Computed values

At the r2SCAN meta-GGA level, monoclinic Rh2Mg (space group Cm, no. 8) shows a unit cell volume (12 atoms) of 173.6 Å³ and a volume per atom of 14.47 Å³.

At the r2SCAN meta-GGA level, rhombohedral B5N2As3 (space group R3m, no. 160) shows a unit cell volume (hexagonal axes) of 318.8 Å³, a number of formula units Z of 3 and a volume per atom of 10.63 Å³.

At the DFT (PBEsol) level, tetragonal Ru2NpSi2 (space group I4/mmm, no. 139) shows a unit cell volume of 160.9 Å³ and a number of atoms in the cell of 10.

At the PET-OMat-S (machine-learned potential) level, tetragonal ordered FeNi5As0.5P0.5 (space group I4/mmm, no. 139) shows a unit cell volume (28 atoms) of 329.6 Å³ and a volume per atom of 11.77 Å³.

According to r2SCAN meta-GGA, monoclinic SnRhSbO6 (space group Pc, no. 7) has a unit cell volume (36 atoms) of 406.8 Å³.

At the r2SCAN meta-GGA level, tetragonal MnNb3C (space group P4/nmm, no. 129) shows a unit cell volume of 293.2 Å³ and a number of atoms in the cell of 20.

At the r2SCAN meta-GGA level, tetragonal Pt2RhCr (space group I-4m2, no. 119) shows a unit cell volume of 115.2 Å³ and a number of formula units Z of 2.

At the r2SCAN meta-GGA level, BeMnS2 (space group I-42d) shows a unit cell volume of 281.0 Å³ and a number of atoms in the cell of 16.